Simulation summary

* TiMnCoGa (Pmmm): r2SCAN+SOC orbital contribution to the Co magnetic moment with spins oriented along the c axis 0.064 Bohr magnetons, Co orbital moment for magnetization along the a axis 0.050 Bohr magnetons
* rhombohedral CaCr2HfO6 (R3, no. 146): r2SCAN+SOC orbital contribution to the Hf magnetic moment with spins oriented along the c axis -0.003 Bohr magnetons, Hf orbital moment for magnetization along the a axis -0.001 Bohr magnetons
* monoclinic Ag2PdF7 (C2/c, no. 15): r2SCAN+SOC orbital contribution to the Ag magnetic moment with spins oriented along [1 0 −0.35] 0.017 Bohr magnetons, orbital contribution to the Pd magnetic moment with spins oriented along [1 0 −0.35] 0.002 Bohr magnetons, orbital magnetic moment of silver with spins along the b axis 0.076 Bohr magnetons, orbital magnetic moment of palladium with spins along the b axis 0.002 Bohr magnetons
* tetragonal CaMn2Si2C (P4/mmm, no. 123): r2SCAN+SOC C orbital moment for magnetization along the a axis 0.000 Bohr magnetons
* rhombohedral Cu2MnTi3S8 (R-3m, no. 166): r2SCAN+SOC orbital contribution to the Cu magnetic moment with spins oriented along the c axis 0.003 Bohr magnetons, orbital contribution to the Ti magnetic moment with spins oriented along the c axis -0.002 Bohr magnetons, Cu orbital moment for magnetization along the a axis 0.005 Bohr magnetons, Ti orbital moment for magnetization along the a axis -0.004 Bohr magnetons
* CrIrPt (I4mm): r2SCAN+SOC Cr orbital moment for magnetization along [1 −1 0] 0.092 Bohr magnetons, Pt orbital moment for magnetization along [1 −1 0] 0.004 Bohr magnetons, Cr orbital moment for magnetization along [110] 0.086 Bohr magnetons, Pt orbital moment for magnetization along [110] 0.017 Bohr magnetons
* orthorhombic MnIrGe (Pnma, no. 62): r2SCAN+SOC orbital contribution to the Ir magnetic moment with spins oriented along the c axis 0.020 Bohr magnetons, Ge orbital moment for magnetization along the a axis 0.004 Bohr magnetons
* CoIr (Pmmn): r2SCAN+SOC orbital contribution to the Co magnetic moment with spins oriented along the c axis 0.087 Bohr magnetons
* Co2ZnSn (P4/mmm): r2SCAN+SOC orbital contribution to the Co magnetic moment with spins oriented along the c axis 0.055 Bohr magnetons, Co orbital moment for magnetization along the a axis 0.062 Bohr magnetons
* orthorhombic Pd14AgAu (Amm2, no. 38): r2SCAN+SOC orbital magnetic moment of gold with spins along the b axis 0.034 Bohr magnetons, orbital contribution to the Au magnetic moment with spins oriented along the c axis 0.023 Bohr magnetons
* monoclinic CuMnCl6 (C2/m, no. 12): r2SCAN+SOC orbital magnetic moment of copper with spins along the b axis 0.024 Bohr magnetons, orbital contribution to the Cu magnetic moment with spins oriented along [0.53 0 1] 0.026 Bohr magnetons
* orthorhombic Sc6CoGa5 (Cmmm, no. 65): r2SCAN+SOC orbital contribution to the Co magnetic moment with spins oriented along the c axis 0.058 Bohr magnetons, orbital magnetic moment of cobalt with spins along the b axis 0.058 Bohr magnetons
* TiMn2 Laves phase: r2SCAN+SOC Ti orbital moment for magnetization along the a axis -0.006 Bohr magnetons, Ti orbital moment for magnetization along [120] -0.005 Bohr magnetons
* tetragonal ScTaFeRu (P4mm, no. 99): r2SCAN+SOC orbital contribution to the Sc magnetic moment with spins oriented along the c axis 0.001 Bohr magnetons, orbital contribution to the Ta magnetic moment with spins oriented along the c axis -0.007 Bohr magnetons, orbital contribution to the Fe magnetic moment with spins oriented along the c axis 0.018 Bohr magnetons, orbital contribution to the Ru magnetic moment with spins oriented along the c axis 0.005 Bohr magnetons, Sc orbital moment for magnetization along the a axis -0.003 Bohr magnetons, Ta orbital moment for magnetization along the a axis -0.012 Bohr magnetons
* rhombohedral Cu2MgCr4S8 (R-3m, no. 166): r2SCAN+SOC orbital contribution to the Cu magnetic moment with spins oriented along the c axis 0.004 Bohr magnetons, Cu orbital moment for magnetization along the a axis 0.006 Bohr magnetons
* monoclinic CrSeS (P21/m, no. 11): r2SCAN+SOC S orbital moment for magnetization along [304] -0.002 Bohr magnetons